Within vdW-DF-cx, D03 Fe$_{3}$Ga is found to have a conventional cell volume of 183.4 Å³ and a number of formula units Z of 4.

Within PBEsol, NaLiSi$_{4}$N$_{6}$ in Cm, no. 8 is found to have a unit cell volume of 245.8 Å³ and a number of formula units Z of 2.

Within PET-OMat-S (machine-learned potential), CsRbH$_{2}$ in P4/mmm, no. 123 is found to have a cell volume V of 123.2 Å³ and a number of atoms in the cell of 4.

CdZn$_{5}$S$_{6}$ in P3m1, no. 156 was studied in LDA, where its unit-cell volume equals 232.7 Å³ and its number of formula units Z equals 1.

Within r²SCAN, MoRe$_{7}$Al$_{4}$ in P4mm, no. 99 is found to have a volume of the conventional unit cell (12 atoms) of 172.6 Å³ and a volume per atom of 14.38 Å³.

Within PBEsol, PdCo$_{2}$Sn$_{4}$ in C2/m, no. 12 is found to have a volume of the conventional unit cell (Z = 2) of 254.9 Å³.

K2PtC2 in P-3m1 was studied in r²SCAN, where its conventional cell volume equals 118.8 Å³ and its number of atoms in the cell equals 5.

Within PBEsol, NbAg2Au in I4/mmm is found to have a cell volume (8 atoms) of 134.2 Å³ and a volume per atom of 16.77 Å³.

Within r²SCAN, Y$_{2}$Au$_{5}$In$_{3}$ in R$\bar{3}$m, no. 166 is found to have a unit cell volume (hexagonal axes, Z = 3) of 630.0 Å³.

GdY$_{3}$COCl$_{4}$ in P3m1, no. 156 was studied in r²SCAN, where its conventional cell volume (Z = 1) equals 232.3 Å³.

Fe$_{5}$Pt$_{2}$PdNi$_{2}$ in Pmmm, no. 47 was studied in PET-OMat-S (machine-learned potential), where its unit cell volume (10 atoms) equals 125.4 Å³.

Within PBEsol, Pb$_{2}$MgSn$_{2}$Se$_{5}$ in R$\bar{3}$m, no. 166 is found to have a unit-cell volume (hexagonal axes, 30 atoms) of 782.8 Å³ and a volume per atom of 26.09 Å³.

SrCd$_{2}$Sb$_{2}$ in P$\bar{3}$m1, no. 164 was studied in vdW-DF3-opt2, where its unit cell volume equals 151.2 Å³, its number of formula units Z equals 1 and its volume per atom equals 30.25 Å³.

Hf$_{2}$ZrZn in P4mm, no. 99 was studied in r²SCAN, where its cell volume (4 atoms) equals 82.00 Å³.

Within PBEsol, GeScGaSe$_{4}$ in I$\bar{4}$m2, no. 119 is found to have a unit cell volume of 308.2 Å³ and a number of atoms in the cell of 14.

Sr$_{2}$Sb$_{5}$As in Cm, no. 8 was studied in vdW-DF2, where its unit cell volume equals 583.6 Å³ and its number of formula units Z equals 2.